DFT results

Crystal; Symmetry; Case; Method; Result
In3Hf5; P63/mcm, #193; Hf(i)⁰ center, 32 atoms per supercell; vdW-DF-C09; DOS near EF (about ±0.4 eV) 0.909 states/eV per atom
Ti2Hf4Si3Ge; Cm, #8; -; PBEsol; "DOS near EF (about ±0.4 eV) 0.663 states/eV per atom; enthalpy of mixing ΔH_mix from the C2/m end members Hf2TiSi2 and Hf2TiGe2 11.07 meV per atom"
TiNb2Al9; Fmmm; at 5 GPa; r2SCAN+SOC; DOS near EF (about ±0.4 eV) 0.259 states/eV per atom
Ti2NbSr3O9; P-3m1, #164; -; PBEsol; DOS near EF (about ±0.4 eV) 0.181 states/eV per atom
BaPd6Ge4; P-6m2; -; r2SCAN+SOC; DOS near EF (about ±0.4 eV) 0.415 states/eV per atom
HfPd6Ag; Amm2; -; r2SCAN; "DOS near EF (about ±0.4 eV) 0.739 states/eV per atom; energy difference ΔE with respect to the P4/mmm ordered configuration 6.193 meV per atom"
NiPd; R-3m, #166; -; PBEsol; "DOS near EF (about ±0.4 eV) 1.467 states/eV per atom; DOS spin polarization near EF -60.39 %; largest on-site spin moment 0.843 μ_B"
Fe3PtNi12; P4/mmm; -; r2SCAN+rVV10; "DOS near EF (about ±0.4 eV) 0.759 states/eV per atom; DOS spin polarization near EF -59.04 %; largest on-site spin moment 3.205 μ_B"